Calculated properties

crystal  space group  system  method  remark  result
rhombohedral intermetallic Nb3Fe8Ni  R3m  -  r²SCAN  -  nickel site moment 0.60 μB
LaCuSe2  P2/m  -  r2SCAN+rVV10  -  mean atoms-in-molecules (AIM) basin volume for La 21.5 Å³; mean atoms-in-molecules (AIM) basin volume for Cu 15.2 Å³; mean atoms-in-molecules (AIM) basin volume for Se 32.4 Å³
monoclinic BiYO2Se  P21/m  -  r2SCAN + SOC  -  valence-band spin splitting 0.00 meV; spin-splitting parameter α of the valence band 0.00 eV Å; magnitude of the conduction-band spin splitting 0.00 meV; k-linear conduction-band spin-splitting coefficient 0.00 eV Å
Nd(SH)2Cl  P21/m  -  r²SCAN  -  mh* along b 0.64 m0; hole effective mass mh* at 8° from the (001) normal 1.4 m0; mh at 8° to [100] 2.5 m0
NbVPd4  C2/m  -  r²SCAN  -  nearest-neighbour bond length d(Nb–Pd) 2.73 Å; nearest-neighbour bond length d(V–Pd) 2.73 Å
orthorhombic Cs3Ge2Br3Cl4  Imm2  -  r2SCAN+rVV10  -  DOS effective mass md* of the conduction band 0.89 m0; effective density of states in the conduction band at 300 K 2.1e+19 cm^-3; spacing of the two lowest CBs 0.20 eV; effective mass of holes 0.22 m0; hole density-of-states effective mass 0.62 m0; valence band effective density of states Nv at 300 K 1.2e+19 cm^-3
Fm-3m Pt(110) on R-3m Pt3Te4(0001)  -  -  r2SCAN+rVV10  -  work of separation W_sep 2.17 J m⁻²; shortest interfacial contact distance 2.47 Å; contact potential across the interface 0.629 eV
hexagonal intermetallic Ba3La  P-6m2  lattice fixed to that of Ba3Sr  PBEsol  -  softest optical mode frequency at q = 0 (negative if unstable) 20.55 cm^-1; phonon-limited basal-plane resistivity at 300 K 107.4 uOhm cm; phonon-limited electrical resistivity ρc at 300 K 117.3 uOhm cm; electron-phonon coupling strength λ 0.443; electron MFP at 300 K 2.852 nm
monoclinic GeSb4S7  P21/m  antimony-on-germanium antisite defect (SbGe)  HSE06  further charges may be stable  (+1/-1) thermodynamic transition level above the valence band edge 1.55 eV; (+1/-1) thermodynamic transition level below the conduction band edge 0.08 eV
monoclinic Ta2Cs3AsS11  P21/c  -  r2SCAN+rVV10  -  mean atoms-in-molecules (AIM) basin volume for Cs 37.6 Å³; mean atoms-in-molecules (AIM) basin volume for Ta 12.1 Å³; mean atoms-in-molecules (AIM) basin volume for As 21.6 Å³; mean atoms-in-molecules (AIM) basin volume for S 28.8 Å³
Mo(100) (Im-3m) on a B4C(010) (Cm) substrate  -  -  r2SCAN+rVV10  -  shortest interfacial contact distance 2.12 Å; interfacial dipole shift -0.918 eV
trigonal barium nickel palladium oxide Ba2NiPdO6  P-3m1  -  HSE06+BSE  -  optical gap (lowest bright exciton) 2.700 eV
monoclinic palladium selenide Pd3Se4  C2/m  -  r²SCAN  -  mean atomic volume 20 Å³ per atom
IrPd2Zn8  Immm  -  r²SCAN  -  resistivity × MFP, worst axis 17.4 ×10⁻¹⁶ Ω m²
K2CaTiSe4  P-1  P-1 order  r2SCAN0  -  calculated band gap 2.8 eV
TaNbC2  P-6m2  at 10 GPa  r²SCAN  -  DOS near EF (about ±0.2 eV) 0.344 states/eV per atom; mean Fermi velocity ⟨vF⟩ 4.860 10⁵ m/s